When B3 zinc monoxide (-2% uniaxial strain along [001]) is calculated with PBE+D3(BJ), the calculated band gap is 0.84 eV. In the lab, unstrained ZnO (zinc blende, F-43m) shows a band gap of 3.27 eV. When Nb2B (P-3m1, No. 164) is calculated with PBEsol, the density is 7.581 g/cm³, the mean distance to the nearest neighbour is 2.243 Å, the lattice constant a is 3.159 Å, the lattice constant c is 4.983 Å and the mean distance from the B site to its 6 nearest neighbours is 2.243 Å. We ran r2SCAN on CeCu2P2 (P-3m1, No. 164) and found that its formation energy is -0.86 eV per atom. When Ga2AlNP2 (Imm2) is calculated with PBEsol, the calculated band gap is 0.36 eV. When Ge3Si (P-4m2, No. 115) is calculated with PBE, the calculated band gap is 0.17 eV. When GdPd5In4 (P4/m, No. 83) is calculated with r2SCAN, the formation energy is -0.62 eV per atom. When Co7Ir (Fm-3m, No. 225) is calculated with r2SCAN, the density is 10.91 g/cm³, the cohesive energy is 5.01 eV/atom and the states at Fermi level is 0.68 per eV per atom. We ran r²SCAN+rVV10 on YKrCl3 (Pm-3m, No. 221) and found that its density is 3.16 g/cm³, its energy above competing phases is 58 meV/atom and its cohesive energy is 3.78 eV/atom.